Formula, Space group, Theory, Result
Ti2CoIrGe2, "Pmc21, orthorhombic", PET-OMat-S (machine-learned potential), cell volume V (12 atoms) 176.3 Å³; volume per atom 14.69 Å³
AlSn2Cl7, P31m, rev-vdW-DF2, unit cell volume (Z = 1) 297.7 Å³
YAl2Si2, P-3m1, SevenNet-l3i5 (machine-learned potential), unit-cell volume 101.0 Å³; number of formula units Z 1; volume per atom 20.19 Å³
Mn3ZnF8, "P2/m, monoclinic", DFT (LDA), cell volume 145.0 Å³; number of atoms in the cell 12; volume per atom 12.08 Å³
ordered Sc0.5In0.125Al0.125Ga0.25N, "P2/m, monoclinic", DFT-PBEsol, volume of the unit cell (16 atoms) 171.0 Å³
Ti2CoPtNi2Zn2, "C222, orthorhombic", optPBE-vdW, conventional cell volume (16 atoms) 213.1 Å³
Nb6AlGa, "Pm-3, cubic", DFT-PBEsol, cell volume V 134.8 Å³; number of formula units Z 1
Y4Hf2As5P, Cm, DFT (r2SCAN), cell volume V 536.8 Å³; number of atoms in the cell 24
Cs2LiAsS4, Cmc21, r2SCAN+rVV10, unit cell volume (32 atoms) 943.4 Å³
MgTa2O3N2, "C2/m, monoclinic", DFT (r2SCAN), unit-cell volume (Z = 2) 191.0 Å³
LiLaGeS4, "P21/m, monoclinic", DFT (r2SCAN), unit cell volume (Z = 2) 339.1 Å³
Pd2InPb3, "Fmm2, orthorhombic", optPBE-vdW, unit cell volume 574.0 Å³; number of formula units Z 4
Hf5Fe2Cu, "Cm, monoclinic", DFT (r2SCAN), conventional cell volume (Z = 6) 865.0 Å³; volume per atom 18.02 Å³
RbPt2Se3, "R-3m, rhombohedral", hybrid DFT (HSE06), cell volume (hexagonal axes) 990.1 Å³; number of atoms in the cell 36
ordered GeS0.2Se0.6Te0.2, "R3m, rhombohedral", DFT (r2SCAN), "cell volume (hexagonal axes, 30 atoms) 721.0 Å³"
CdHgZn2SeS3, "Pm, monoclinic", DFT (LDA), volume of the conventional unit cell 177.7 Å³; number of formula units Z 1; volume per atom 22.21 Å³
Ga2AlSb3, "I-4m2, tetragonal", PET-OMat-S (machine-learned potential), volume of the unit cell (Z = 2) 361.1 Å³
K2NaCl3, "I4/mmm, tetragonal", PET-MAD-S 1.6 (machine-learned potential), unit cell volume 339.2 Å³; number of atoms in the cell 12; volume per atom 28.27 Å³
La2MoO6, "Ccce, orthorhombic", DFT (r2SCAN), volume of the unit cell 540.4 Å³; number of formula units Z 4
In3Al2GaSb6, C2/m, DFT-PBEsol, cell volume V 606.0 Å³; number of atoms in the cell 24; volume per atom 25.25 Å³
Pd2In, Pnma, DFT-PBEsol, volume of the unit cell 194.1 Å³; number of formula units Z 4; volume per atom 16.18 Å³
BeCdSeTe, "I212121, orthorhombic", DFT (r2SCAN), cell volume V (16 atoms) 402.4 Å³
In4N2PAs, "Pm, monoclinic", DFT-PBEsol, unit cell volume 165.3 Å³; number of formula units Z 1
Sr2Cu3O5, "Cmmm, orthorhombic", DFT (r2SCAN), unit cell volume (Z = 2) 263.2 Å³